DFT results

| formula | space group | method | result |
|---|---|---|---|
| barium protactinium phosphide (Ba₂PaP₃) | No. 12 | r2SCAN + SOC | valence-band spin-splitting energy 0.00 meV; valence-band linear Rashba/Dresselhaus spin-splitting coefficient 0.00 eV Å; spin splitting of the conduction band 0.00 meV; k-linear conduction-band spin-splitting coefficient 0.00 eV Å |
| intermetallic HfZrFeRh | No. 216 | r2SCAN | closest Hf–Rh contact distance 2.80 angstrom; closest Zr–Fe contact distance 2.80 angstrom |